Computed values

When Cd4SSe2Te (space group Cm, No. 8) is calculated with r²SCAN, the cell volume V is 471.1 Å³ and the number of atoms in the cell is 16.
When C3Ge5Pb4Si4 (space group Imm2, No. 44) is calculated with GGA-PBEsol, the cell volume V (32 atoms) is 674.6 Å³.
When PbSn (space group F-43m, No. 216) is calculated with PET-OMat-S (machine-learned potential), the cell volume V is 321.7 Å³ and the number of formula units Z is 4.
When LaGdGeN2O2 (space group P3m1) is calculated with GGA-PBEsol, the cell volume V is 118.1 Å³ and the number of atoms in the cell is 7.
We ran PET-OMAD-S (machine-learned potential) on Al6Nb (space group C2/m, No. 12) and found that its cell volume V (14 atoms) is 229.3 Å³.
When GeMg3O8Zn3 (space group C2/m, No. 12) is calculated with SevenNet-0 (machine-learned potential), the cell volume V is 315.2 Å³ and the number of formula units Z is 2.
When Al2As2Ga2PSb (space group P1, No. 1) is calculated with GGA-PBEsol, the cell volume V is 188.3 Å³ and the number of formula units Z is 1.
When cubic perovskite strontium germanate is calculated with r²SCAN0, the cell volume V (Z = 1) is 53.65 Å³.
We ran PET-OMat-S (machine-learned potential) on AgTe6Ti3 (space group R-3, No. 148) (remark: doubtful: it relaxed to a cell whose proportions differ from the given one's by over 8%) and found that its cell volume V (hexagonal axes, 30 atoms) is 835.6 Å³.
We ran HSE06+D3 on Cl4NaZr (space group P2/m, No. 10) and found that its cell volume V (12 atoms) is 282.8 Å³.
We ran r²SCAN on C3GeSi4 (space group Pmc2_1, No. 26) and found that its cell volume V is 199.6 Å³ and its number of atoms in the cell is 16.
When Hg2SeTe (space group P3m1, No. 156) is calculated with PBEsol+U, the cell volume V is 126.7 Å³ and the number of formula units Z is 1.
We ran GGA-PBEsol on CuGaIrPd (space group F-43m, No. 216) and found that its cell volume V (16 atoms) is 212.9 Å³.
We ran r²SCAN on IrSnTe2Zr2 (space group P-4m2, No. 115) and found that its cell volume V (Z = 1) is 136.1 Å³ and its volume per atom is 22.68 Å³.
We ran r²SCAN on AgMg6Sn5 (space group Cmmm, No. 65) and found that its cell volume V (24 atoms) is 547.9 Å³ and its volume per atom is 22.83 Å³.
We ran PET-OMAD-S (machine-learned potential) on CsInS2 (space group R-3m, No. 166) and found that its cell volume V (hexagonal axes) is 314.0 Å³ and its number of formula units Z is 3.